## iron orthotantalate [Pbcn], calculated at 300 K
r2SCAN+U results
median mean free path of heat-carrying phonons: 30 nm
median phonon group velocity (heat-carrying modes): 2.9 km s⁻¹
median relaxation time τ of the heat carriers: 10 ps

## alpha-manganese(IV) oxide, calculated at 600 K
r2SCAN+U results
median mean free path of heat-carrying phonons: 49 nm
median phonon group velocity (heat-carrying modes): 4.5 km s⁻¹
median relaxation time τ of the heat carriers: 9.8 ps